First-principles data

r2SCAN run on V4Mn3Ga in Pmmm, no. 47 (remark: metallic, and in good metals electrons carry most of the heat) finished: bulk over shear modulus = 1.23, longitudinal sound speed = 5.51 km/s, transverse sound speed = 3.44 km/s, mean sound speed = 3.79 km/s, Debye temperature = 471 K, minimum lattice thermal conductivity = 1.2 W/(m K)
r2SCAN run on BaCu2Ge2O7 in Pnma finished: bulk over shear modulus = 2.17, longitudinal sound speed = 5.07 km/s, transverse sound speed = 2.71 km/s, mean sound speed = 3.03 km/s, Debye temperature = 375 K, minimum lattice thermal conductivity = 1.0 W/(m K)
r2SCAN run on BaPt2Au in R-3m, no. 166 (remark: metallic, and in good metals electrons carry most of the heat) finished: bulk over shear modulus = 2.83, longitudinal sound speed = 3.11 km/s, transverse sound speed = 1.53 km/s, mean sound speed = 1.71 km/s, Debye temperature = 173 K, minimum lattice thermal conductivity = 0.40 W/(m K)
r²SCAN+U run on Ga2CrMoO6 in C2/c, no. 15 finished: bulk over shear modulus = 2.68, longitudinal sound speed = 6.93 km/s, transverse sound speed = 3.46 km/s, mean sound speed = 3.88 km/s, Debye temperature = 515 K, minimum lattice thermal conductivity = 1.5 W/(m K)
r2SCAN run on Rh5IrPd2 in I4/mmm, no. 139 (remark: metallic, and in good metals electrons carry most of the heat) finished: bulk over shear modulus = 2.02, longitudinal sound speed = 5.63 km/s, transverse sound speed = 3.07 km/s, mean sound speed = 3.43 km/s, Debye temperature = 423 K, minimum lattice thermal conductivity = 1.1 W/(m K)
r2SCAN run on VCoRuIr in Pmmm (remark: metallic, and in good metals electrons carry most of the heat) finished: bulk over shear modulus = 1.88, longitudinal sound speed = 5.96 km/s, transverse sound speed = 3.32 km/s, mean sound speed = 3.70 km/s, Debye temperature = 471 K, minimum lattice thermal conductivity = 1.3 W/(m K)
r2SCAN run on Cr2Rh in Fd-3m (remark: metallic, and in good metals electrons carry most of the heat) finished: bulk over shear modulus = 2.10, longitudinal sound speed = 6.86 km/s, transverse sound speed = 3.70 km/s, mean sound speed = 4.13 km/s, Debye temperature = 535 K, minimum lattice thermal conductivity = 1.5 W/(m K)
r2SCAN run on red zinc diphosphide finished: bulk over shear modulus = 1.63, longitudinal sound speed = 6.26 km/s, transverse sound speed = 3.64 km/s, mean sound speed = 4.04 km/s, Debye temperature = 446 K, minimum lattice thermal conductivity = 1.0 W/(m K); vs experiment: Debye temperature = 465 K (α)
r²SCAN+U run on Sr3LaMn2O8 in Amm2, no. 38 (remark: metallic, and in good metals electrons carry most of the heat) finished: bulk over shear modulus = 1.82, longitudinal sound speed = 6.53 km/s, transverse sound speed = 3.68 km/s, mean sound speed = 4.09 km/s, Debye temperature = 515 K, minimum lattice thermal conductivity = 1.4 W/(m K)
r²SCAN+rVV10 run on Ge2S5 in P-1, no. 2 finished: bulk over shear modulus = 1.54, longitudinal sound speed = 2.76 km/s, transverse sound speed = 1.63 km/s, mean sound speed = 1.81 km/s, Debye temperature = 184 K, minimum lattice thermal conductivity = 0.39 W/(m K)
r²SCAN+U run on PrFeGe2O7 in P21/c, no. 14 finished: bulk over shear modulus = 2.45, longitudinal sound speed = 6.36 km/s, transverse sound speed = 3.27 km/s, mean sound speed = 3.66 km/s, Debye temperature = 467 K, minimum lattice thermal conductivity = 1.3 W/(m K)
r2SCAN run on LaPdCuSi2 in I-4m2, no. 119 (remark: metallic, and in good metals electrons carry most of the heat) finished: bulk over shear modulus = 1.86, longitudinal sound speed = 5.52 km/s, transverse sound speed = 3.09 km/s, mean sound speed = 3.44 km/s, Debye temperature = 392 K, minimum lattice thermal conductivity = 0.96 W/(m K)
r²SCAN+rVV10 run on K3WOS3Cl in Pca21 finished: bulk over shear modulus = 1.76, longitudinal sound speed = 3.53 km/s, transverse sound speed = 2.01 km/s, mean sound speed = 2.23 km/s, Debye temperature = 224 K, minimum lattice thermal conductivity = 0.48 W/(m K)
r²SCAN+rVV10 run on Tl3Sr2UTe6 in C2/m, no. 12 finished: bulk over shear modulus = 1.81, longitudinal sound speed = 2.72 km/s, transverse sound speed = 1.53 km/s, mean sound speed = 1.70 km/s, Debye temperature = 153 K, minimum lattice thermal conductivity = 0.29 W/(m K)
r2SCAN run on CaPt3Ge in P4mm (remark: metallic, and in good metals electrons carry most of the heat) finished: bulk over shear modulus = 2.60, longitudinal sound speed = 4.08 km/s, transverse sound speed = 2.06 km/s, mean sound speed = 2.31 km/s, Debye temperature = 260 K, minimum lattice thermal conductivity = 0.65 W/(m K)
r2SCAN run on CuNi3Se4 in P-4m2 (remark: metallic, and in good metals electrons carry most of the heat) finished: bulk over shear modulus = 5.60, longitudinal sound speed = 4.00 km/s, transverse sound speed = 1.52 km/s, mean sound speed = 1.72 km/s, Debye temperature = 192 K, minimum lattice thermal conductivity = 0.55 W/(m K)
r²SCAN+U run on YCrTeO6 in P-31c finished: bulk over shear modulus = 2.03, longitudinal sound speed = 6.99 km/s, transverse sound speed = 3.81 km/s, mean sound speed = 4.25 km/s, Debye temperature = 549 K, minimum lattice thermal conductivity = 1.5 W/(m K)
r2SCAN run on HfTaC in Pnma, no. 62 (remark: metallic, and in good metals electrons carry most of the heat) finished: bulk over shear modulus = 1.60, longitudinal sound speed = 5.32 km/s, transverse sound speed = 3.11 km/s, mean sound speed = 3.45 km/s, Debye temperature = 417 K, minimum lattice thermal conductivity = 1.1 W/(m K)
r2SCAN run on TiRh2Au in P4/mmm (remark: metallic, and in good metals electrons carry most of the heat) finished: bulk over shear modulus = 2.00, longitudinal sound speed = 5.41 km/s, transverse sound speed = 2.97 km/s, mean sound speed = 3.31 km/s, Debye temperature = 401 K, minimum lattice thermal conductivity = 1.0 W/(m K)
r2SCAN run on IrCu3Al6 in P3m1, no. 156 (remark: metallic, and in good metals electrons carry most of the heat) finished: bulk over shear modulus = 1.53, longitudinal sound speed = 6.33 km/s, transverse sound speed = 3.74 km/s, mean sound speed = 4.14 km/s, Debye temperature = 501 K, minimum lattice thermal conductivity = 1.3 W/(m K)
r2SCAN run on MgHfNiRh in F-43m, no. 216 (remark: metallic, and in good metals electrons carry most of the heat) finished: bulk over shear modulus = 4.90, longitudinal sound speed = 4.44 km/s, transverse sound speed = 1.78 km/s, mean sound speed = 2.01 km/s, Debye temperature = 241 K, minimum lattice thermal conductivity = 0.72 W/(m K)
r2SCAN run on BaVS3 in Cc finished: bulk over shear modulus = 1.86, longitudinal sound speed = 3.95 km/s, transverse sound speed = 2.21 km/s, mean sound speed = 2.46 km/s, Debye temperature = 255 K, minimum lattice thermal conductivity = 0.56 W/(m K)
r2SCAN run on Zr8C4N3 in C2/m, no. 12 (remark: metallic, and in good metals electrons carry most of the heat) finished: bulk over shear modulus = 1.44, longitudinal sound speed = 7.95 km/s, transverse sound speed = 4.77 km/s, mean sound speed = 5.28 km/s, Debye temperature = 660 K, minimum lattice thermal conductivity = 1.7 W/(m K)
r2SCAN run on Li4UO5 in I4/m finished: bulk over shear modulus = 1.58, longitudinal sound speed = 5.29 km/s, transverse sound speed = 3.10 km/s, mean sound speed = 3.43 km/s, Debye temperature = 476 K, minimum lattice thermal conductivity = 1.4 W/(m K)